Computed values

r2SCAN+rVV10 run on BiSbTe3 in P2_1/m finished: electron band mass = 0.18 m_e
r2SCAN+U run on MgVO2 in Pmmn finished: bulk modulus B_0 = 176 GPa
r2SCAN run on Sc3Mn2PdGe3 in Amm2 finished: bulk modulus B_0 = 103 GPa
r2SCAN run on Ag3ScF6 in P6322 finished: energy above the convex hull = 45 meV/atom, E_coh = 4.15 eV atom⁻¹, ρ = 5.25 g/cc
HSE06 run on strontium tellurate in P2/c, (010) facet, film thickness 18.1 Å finished: surface EA = 2.72 eV
r2SCAN run on Ir2Zn in Cm finished: DOS(E_F) (with SOC) = 0.66 per eV per atom, atomisation energy per atom including spin-orbit effects = 4.88 eV atom⁻¹
HSE06 run on BaMn2AsP in I4mm finished: calculated E_g (direct) = 1.19 eV
r2SCAN run on NaSmS2 in R-3m, T = 300 K finished: median group velocity of heat-carrying phonons along the direction of highest thermal conductivity = 1.8 km s⁻¹, median lifetime of heat-carrying phonons along the direction of highest thermal conductivity = 7.1 ps
r2SCAN+rVV10 run on caesium dichloroiodide in R-3m finished: average phonon frequency of the Cs atoms = 50 cm^-1, average phonon frequency of the I atoms = 87 cm^-1, average phonon frequency of the Cl atoms = 143 cm^-1
HSE06 run on a-Si–N (42.9 at.% Si and 57.1 at.% N), Fe(Si) defect, mean across sites (remark: this method missed its lab check in oxides; a learned potential made the glass; only 1 of 6 sites gave a value) finished: vertical trap level above the valence band edge for q = -1 → 0 = 0.23 eV, vertical CTL (-1 → 0) depth from the CBM = 3.95 eV, vertical trap level above the valence band edge for q = -2 → -3 = 4.24 eV, vertical CTL (-2 → -3) depth from the CBM = -0.14 eV
r2SCAN run on Fe11Co5 in P4/mmm finished: shear modulus μ = 110 GPa, elastic modulus = 278 GPa, Poisson coefficient = 0.27, ρ = 8.25 g/cc, bulk modulus (K) = 197 GPa, universal anisotropy index A^U = 0.39
r2SCAN run on In2TeSe2 in I41md finished: formation energy = -0.62 eV atom⁻¹
r2SCAN+rVV10 run on CsAuPo in Pmma finished: energy above the convex hull = 0.0 meV/atom, E_coh = 3.00 eV atom⁻¹, ρ = 7.40 g/cc, ΔH_f (incl. SOC) = -0.589 eV atom⁻¹
r2SCAN run on ErCrO4(OH) in P2_1/c finished: electron band mass = 13.00 m_e
r2SCAN+D4 run on Bi2TeS2 in R3m, (01-18) facet finished: surface formation energy = 0.37 J/m^2
HSE06 run on La3RhPt2In3 in P-62m, (10-10) facet, film thickness 19.9 Å (remark: doubtful: it includes the strain energy of another functional's geometry) finished: surface formation energy = 1.12 J/m^2
r2SCAN+rVV10 run on antiperovskite Sr3BiN, T = 300 K finished: median mean free path (MFP) of heat-conducting phonons = 7.3 nm, median heat-carrier speed = 1.9 km s⁻¹, median lifetime of the phonons responsible for heat conduction = 4.8 ps
r2SCAN run on CuInGa4Se8 in P-42m finished: r2SCAN E_g w/o SOC = 0.75 eV
LDA run on PtVMoSe6 in Cm, free-standing 2D crystal, 1 ML finished: DOS within ~0.2 eV of E_F = 0.451 states/eV per atom
r2SCAN run on CaFeC, (100) thin film, thickness t ≈ 12 Å (ordered-cell indices) finished: electron work function = 3.37 eV
HSE06 run on CsTiMoO4(AsO4) in P3, temperature: 300 finished: κ_L along the highest-κ_L direction (BTE, HSE06, 300 K) = 1.15 W m⁻¹ K⁻¹, average lattice thermal conductivity without isotope scattering at 300 K from the Boltzmann transport equation using HSE06 = 0.90 W m⁻¹ K⁻¹, four-phonon scattering fraction for heat-carrying phonons at 300 K (BTE, HSE06) = 34.0 %, cutoff MFP giving half of the total lattice thermal conductivity at 300 K by the BTE with the HSE06 hybrid functional = 1.6 nm, HSE06 lattice thermal conductivity in the a direction at 300 K from the phonon BTE = 1.15 W m⁻¹ K⁻¹, lattice thermal conductivity κ_b at 300 K from HSE06 BTE calculations = 1.15 W m⁻¹ K⁻¹
HSE06 run on Sr2YCu2AlO7 in Ima2 finished: largest sphere-integrated Cu moment magnitude = 0.68 Bohr magnetons
r2SCAN run on ScTaMn4 in R3m finished: unscreened free-carrier plasma energy ħω_p = 3.03 eV, unscreened plasma energy (minimum over polarisation directions) = 2.83 eV, energy of the lowest plasmon mode = 17.12 eV, fraction of incident sunlight absorbed by an opaque specimen = 42 %, daylight transmission at 10 nm thickness = 19 %, hyperbolic bandwidth = 0.00 eV
r2SCAN run on Sc6FeAs2 in P-62m finished: m(Fe) = 2.25 Bohr magnetons